Calculated properties

Calculations on GaCeBr in P3̄m1, trigonal with r²SCAN+rVV10 yield a mean atomic volume of 28.4 A^3/atom. Calculations on calcium ferrite-type In₂SrO₄ with DFT-HSE06 yield a high-frequency dielectric constant ε∞ of 3.99, a refraction index of 2.00, a Δn of 0.049, a reflectivity below the band gap of 0.111 and an electronic polarisability of 11.1 Å³ per formula unit.